When Be2Cd2S3Te (R3m) is calculated with PET-OMat-S (machine-learned potential), the compression modulus is 58 GPa.
We ran HISS on AgK5O2Po (P4/mmm, #123) and found that its compression modulus is 23 GPa.
When Sn3In4Ni7 (P6/m, #175) is calculated with r²SCAN, the compression modulus is 122 GPa.
When TaNbRh2 (P4/mmm) is calculated with r²SCAN, the compression modulus is 245 GPa.
We ran PET-OMAD-S (machine-learned potential) on ZrHfMo (P3m1) and found that its compression modulus is 123 GPa.
When MnGe2 (I4/mmm, #139) is calculated with HISS (remark: doubtful), the compression modulus is 62 GPa.
When InBi3 (Pm-3m) is calculated with r²SCAN+rVV10, the compression modulus is 53 GPa.
We ran r²SCAN on Zn2Au5Ag5 (C2/m, #12) and found that its compression modulus is 121 GPa.
We ran r²SCAN+U on MnBaF5 (P212121, #19) and found that its compression modulus is 47 GPa.
We ran r²SCAN+rVV10 on Al2MnTe4 (I-4, #82) and found that its compression modulus is 33 GPa.
We ran PET-OMat-S (machine-learned potential) on Ga4Mn5V (P4/mmm, #123) and found that its compression modulus is 98 GPa.
When ScMo2C2H (P-3m1, #164) is calculated with r²SCAN, the compression modulus is 255 GPa.
When Ni5Fe (P4/mmm, #123) is calculated with EAM (force field), the compression modulus is 166 GPa.
We ran r²SCAN on D023 Ag3Mg and found that its compression modulus is 88 GPa.
When Tl5Se2Br (I4/mcm, #140) is calculated with r²SCAN+rVV10, the compression modulus is 28 GPa.
When Li2CoC2O6 (Fdd2, #43) is calculated with r²SCAN+U, the compression modulus is 52 GPa.